* SrInF5 (space group C2/c), at 300 K: r2SCAN meta-GGA median MFP of heat-carrying phonons 7.9 nm, median speed of heat-carrying phonons 2.6 km/s, median lifetime of heat-carrying phonons 2.8 ps
* hexagonal CaTa6Sn6 (space group P6/mmm): r2SCAN meta-GGA density of electronic states at ε_F 0.38 per eV per atom
* Ba6Sc2W3O18 (space group R-3m), holes: HSE06+SOC Seebeck coefficient (1e+18 cm⁻³ doping, 300 K) 772 μV K⁻¹, Seebeck coefficient (1e+19 cm⁻³ doping, 300 K) 574 μV K⁻¹, Seebeck coefficient (1e+20 cm⁻³ doping, 300 K) 377 μV K⁻¹, Seebeck coefficient (1e+21 cm⁻³ doping, 300 K) 188 μV K⁻¹
* rhombohedral Na3Li3CoBr8 (space group R-3m): r2SCAN+U+rVV10 average atomic basin volume of sodium from Bader analysis 9.2 Å³, average atomic basin volume of lithium from Bader analysis 3.9 Å³, average atomic basin volume of cobalt from Bader analysis 11.9 Å³, average atomic basin volume of bromine from Bader analysis 37.8 Å³
* triclinic C17H12FNO (space group P-1): r2SCAN+rVV10 N 2p electron count per atom (filled states) 3.8, centroid of the occupied N 2p PDOS (E_VBM = 0) -6.10 eV, F 2p electron count per atom (filled states) 5.3, centroid of the occupied F 2p PDOS (E_VBM = 0) -6.20 eV
* cubic NaAg3HfTe4(111) slab (space group P-43m): r2SCAN meta-GGA surface energy γ 0.39 J/m²
* CsTlWCl6 (space group P312): r2SCAN+U+rVV10 max. atomic-sphere spin moment m_s 1.27 Bohr magnetons
* orthorhombic Ti10Ga3Sb3 (space group Fmm2): linear response in PBEsol EPC constant λ 0.35
* monoclinic Ni5V2O8(OH)4 (space group C2/m): r2SCAN+U hole effective mass along b 2.2 m0, m_h* (2° from c*) 6.0 m0, effective mass of holes at 2° to the a-axis 21 m0
* hexagonal Sc3FeAl3Si2 (space group P-62m): r2SCAN+SOC orbital moment of Sc for a-axis magnetisation -0.001 Bohr magnetons
* α-Al2O3, complex of a vacant O site and a vacant O site: r2SCAN meta-GGA metastable trap level E_t − E_v (+4/+3) 2.36 eV, metastable trap level E_t − E_v (+3/+2) 1.91 eV
* triclinic C3Te8 (space group P-1): HSE06+D3 calculated minimum direct energy gap 1.250 eV
* Sr3SiO (space group Pnma), B on Si's site: r2SCAN+rVV10 with HSE06 band edges zero-phonon line for hole capture in charge state -1 0.37 eV, reorganisation energy λ for hole capture by a centre of charge -1 0.21 eV, mean phonon energy of the q → q + 1 hole-capture transition with q = -1 25 meV, S (Huang–Rhys, lower bound) for h⁺ capture at q = -1 8.4, classical hole capture barrier from the configuration coordinate diagram (initial charge -1) 0.03 eV
* P-3m1 MgI2(0001) on P-3m1 SrZn2As2(0001), fit 2: r2SCAN+rVV10 with HSE06 band edges E_v(MgI2) - E_v(SrZn2As2) -2.35 eV, E_c(MgI2) - E_c(SrZn2As2) 0.704 eV
* hexagonal Y3Zr3CoSb2 (space group P-62m): DFT (PBEsol) atomic volume 23.3 Å^3/atom
* monoclinic Ti2TcO6 (space group P21/c): HSE06 hybrid DFT average altermagnetic spin splitting (HSE06) 0.060 eV
* CsYMnBr6 (space group P312), (11-20) surface, 10.5 Å film: DFT (PBEsol) surface energy γ 0.17 J/m²
* monoclinic C14H18Ag2Br4N2 (space group P21/c): HSE06 hybrid DFT calculated bandgap 3.03 eV
* cubic Fr2HgF6 (space group Fm-3m): DFT (PBEsol) (remark: doubtful: the average over energy may be far from the value at the Fermi level itself, and can even change the other way) average DOS within approximately ±0.4 eV of the Fermi level 0.614 states/eV per atom
* Zr5Ru6Al (space group Immm): r2SCAN meta-GGA bulk modulus 195 GPa
* trigonal RbHoMgCl6 (space group P-31c): r2SCAN+rVV10 conduction-band effective mass 3.30 m0
* hexagonal BaGaSn (space group P-6m2): r2SCAN meta-GGA bandwidth of hyperbolic dispersion 0.20 eV, absorptive part ε_2 of the interband dielectric function averaged from 800 to 2500 nm 11
* cubic UHO (space group F-43m): r2SCAN meta-GGA H 1s electron count per atom (filled states) 1.1, occupied H 1s band center relative to the Fermi level -5.11 eV
* TiAl2 on ZnO(000-1): r2SCAN meta-GGA specific interface energy γ_i -3.11 J/m²